Calculated properties

## Li8PbO6 (space group R-3)
DFT-LDA results
conventional cell volume (hexagonal axes): 408.5 Å³
number of formula units Z: 3

## Ge2TeS2 (space group Cc)
r2SCAN meta-GGA results
conventional cell volume: 710.1 Å³
number of atoms in the cell: 20
volume per atom: 35.50 Å³

## orthorhombic Pd₄NiAuSn₂ (space group Pmmm)
HISS results
conventional cell volume (Z = 1): 125.4 Å³

## Bi-I
r2SCAN meta-GGA results
conventional cell volume (hexagonal axes, 6 atoms): 219.7 Å³

## trigonal V₂O₅ (space group P3̄m1)
r2SCAN meta-GGA results
conventional cell volume (7 atoms): 134.4 Å³
volume per atom: 19.20 Å³

## tetragonal BaHfTi₅O₃N₅ (space group I4/mmm)
r2SCAN meta-GGA results
conventional cell volume: 691.2 Å³
number of formula units Z: 4
volume per atom: 11.52 Å³

## orthorhombic ZnGaNO (space group Pmc2₁)
DFT (PBEsol) results
conventional cell volume (8 atoms): 93.05 Å³

## orthorhombic HfGeTi₂O₈ (space group Pmm2)
DFT (PBEsol) results
conventional cell volume (12 atoms): 136.6 Å³
volume per atom: 11.39 Å³

## rhombohedral Cs₃Ho₃NpS₈ (space group R3̄m)
r2SCAN+rVV10 results
conventional cell volume (hexagonal axes): 1351 Å³
number of formula units Z: 3

## trigonal BiScAlTe₃ (space group P3̄m1)
r2SCAN+D4 results
conventional cell volume: 397.6 Å³
number of formula units Z: 2

## Ti2Ru2C3N (space group Cmmm)
HSE06 hybrid DFT results
conventional cell volume (16 atoms): 159.1 Å³

## HfNi3 (space group R-3m)
r2SCAN meta-GGA results
conventional cell volume (hexagonal axes): 452.8 Å³
number of atoms in the cell: 36
volume per atom: 12.58 Å³

## MgZn2-type BaMg₂
r2SCAN meta-GGA results
conventional cell volume: 407.5 Å³
number of atoms in the cell: 12

## cubic WReO₆ (space group Fm3̄m)
PET-OMat-S (machine-learned potential) results
conventional cell volume (Z = 4): 448.9 Å³

## hexagonal ZrS (space group P6₃/mmc)
revPBE results
conventional cell volume: 71.43 Å³
number of atoms in the cell: 4

## trigonal AlB₂N₃ (space group P3̄m1)
PBE+D3(BJ) results
conventional cell volume (Z = 2): 129.5 Å³

## CsCl-type TlBr (space group Pm-3m)
r2SCAN+D3 results
conventional cell volume (2 atoms): 62.22 Å³

## hawleyite (CdS)
PBE+D3 results
conventional cell volume (8 atoms): 204.7 Å³

## trigonal K₂MgSnI₆ (space group P312)
r2SCAN+rVV10 results
conventional cell volume: 436.1 Å³
number of formula units Z: 1

## AgCu3Ni2Sn2 (space group Amm2)
DFT-LDA results
conventional cell volume (Z = 2): 219.1 Å³

## tetragonal Ca₂Pt₄AlSi₃ (space group P4̄m2)
r2SCAN meta-GGA results
conventional cell volume: 175.7 Å³
number of atoms in the cell: 10

## ScZrN2 (space group P4/mmm)
DFT (PBEsol) results
conventional cell volume: 45.90 Å³
number of atoms in the cell: 4

## hexagonal LuCu₂ (space group P6/mmm)
DFT (PBE) results
conventional cell volume (3 atoms): 52.59 Å³

## hexagonal HfZr₃N₄ (space group P6̄m2)
r2SCAN meta-GGA results
conventional cell volume: 95.56 Å³
number of atoms in the cell: 8